DFT results

DFT-r2SCAN gives F12KMg4Na3 (space group Pm) a volume of the unit cell of 232.4 Å³, a number of formula units Z of 1 and a volume per atom of 11.62 Å³.

DFT-r2SCAN predicts that F11Hf2Pr (space group Ibam) has a volume of the unit cell of 854.6 Å³ and a number of atoms in the cell of 56.

MACE-MPA-0 (machine-learned potential) predicts that monoclinic AlNbO4 has a volume of the unit cell of 295.4 Å³ and a number of formula units Z of 4.

r²SCANh gives MgAgAs-type ErPdSb a volume of the unit cell (12 atoms) of 275.3 Å³.